Computed values

* MgAuZn2Se4 in I-42m: HSE06 volume 24 Å³/atom
* Sc₃CoGe₂ in Pnma, No. 62: r2SCAN magnetisation 0.023 T, spin polarisation at Fermi level -17 %